Simulation summary

Calculations on Zr2Cu3Al (No. 69) with r2SCAN yield an average volume per atom of 15.8 Å3/atom. With PET-OMAD-S (machine-learned potential), we obtain for epsilon-iron monosilicide (No. 198) an average volume per atom of 10.7 Å3/atom. With HSE06, we obtain for SrCaGa4O8 (No. 44) an average volume per atom of 13.6 Å3/atom. Calculations on MnPdPtCu (No. 216) with r2SCAN yield an average volume per atom of 14.1 Å3/atom. With mBEEF, we obtain for NaAlGeSe4 (No. 82) (remark: doubtful: it relaxed to a cell whose proportions differ from the given one's by over 8%) an average volume per atom of 27.8 Å3/atom. Calculations on CaLaAuSSe2 (No. 63) (6 GPa) with r2SCAN yield an average volume per atom of 22.8 Å3/atom. With r2SCAN, we obtain for CaEuAgSi3 (No. 69) an average volume per atom of 21.8 Å3/atom. Calculations on CsCl-type ammonium chloride (No. 215) with PBE0 yield an average volume per atom of 9.6 Å3/atom. Calculations on KMoO3 (No. 221) with r2SCAN+rVV10 yield an average volume per atom of 11.9 Å3/atom. Calculations on LaNi3Ag2 (No. 65) with r2SCAN yield an average volume per atom of 16.7 Å3/atom. With r2SCAN+rVV10, we obtain for SrNiSn2Ge (No. 107) an average volume per atom of 22.3 Å3/atom. Calculations on Sr2Ag3In2 (No. 63) with r2SCAN yield an average volume per atom of 26.6 Å3/atom. With PBEsol, we obtain for CaMnSb2 (No. 129) (remark: not the ground state) an average volume per atom of 23.5 Å3/atom. Calculations on Li2GaBTe4 (No. 82) with optB86b-vdW yield an average volume per atom of 26.7 Å3/atom. Calculations on La2AgInTe5 (No. 36) with r2SCAN+rVV10 yield an average volume per atom of 31.1 Å3/atom. With r2SCAN, we obtain for Y2Ru5InB2 (No. 127) an average volume per atom of 14.7 Å3/atom.